Calculated properties

Compound, Symmetry, System, Method, Remark, Result
P2ScZr2, P4/mbm, -, r2SCAN, -, formation energy -1.3 eV/atom
AgInO4Zn2, I-42m, -3% uniaxial strain along [110], r2SCANh, -, "computed smallest direct gap 0.861 eV; energy relative to the unstrained cell 3.147 meV/atom; uniaxial stress, positive in tension -2.470 GPa"
AuBa5P, P2_1/m, -, r2SCAN+rVV10, -, states at the Fermi level 0.41 per eV per atom
Zn3Fe2(SeO3)6, P21/c, -, HSE06, -, computed least direct gap 3.60 eV
amorphous zinc hafnium oxide (Zn0.8Hf0.2O1.2), -, -, r2SCAN+rVV10, a learned potential made the glass, Cahill-Pohl minimum thermal conductivity at 300 K 0.90 W/(m K); Cahill-Pohl minimum thermal conductivity at high temperature 1.0 W/(m K); longitudinal speed of sound 4.86 km/s; transverse speed of sound 2.36 km/s
GaGeTe2Y4, P2/m, -, r2SCAN+rVV10, -, interband ε2 (3 eV) 9.2; interband ε2 (5 eV) 9.3
orthorhombic palladium diselenide, Pbca, -, r2SCAN + SOC, "The undoped crystal's own electrons and holes change the coefficient by 10 μV/K or more up to 10²⁰ per cm³ at 300 K, up to 10²⁰ at 600 K and up to 10²⁰ at 900 K, and the second set's often at heavier doping and lower temperature too. Those values, of which some even have their sign reversed, hang on the overlap, and on giving electrons and holes the same relaxation time. r2SCAN can close a real gap. HSE06 gives these bands a gap of 0.57 eV", undoped Seebeck coefficient (300 K) -42 μV/K; undoped Seebeck coefficient (600 K) -37 μV/K; undoped Seebeck coefficient (900 K) -26 μV/K
Ia-3 Tm2O3(110) on F-43m InP(110), -, -, r2SCAN+rVV10 with HSE06 band edges, 4f levels left out, valence offset (film less substrate) -2.02 eV; conduction offset (film less substrate) 2.24 eV
CoNi3Si2, P-6m2, -, HSE06, -, density of states within about 0.2 eV of the Fermi level 0.374 states/eV per atom
H2PoTh, Pmmn, -, r2SCAN shifted to the HSE06 gap, -, refractive index at long wavelengths 3.65; electronic permittivity 13.3; refractive index at 589 nm 4.86; birefringence at long wavelengths 0.426; birefringence at 589 nm 1.345; onset of direct absorption at 1 per μm 1.42 eV
gamma-brass Cu9In4, -, at 10 GPa, LDA, -, computed band gap 0.0 eV
Cu2SnTi, Pmmn, -, r2SCAN, -, reflectance (450 nm) 40 %; reflectance (550 nm) 43 %; reflectance (633 nm) 49 %; reflectance (650 nm) 50 %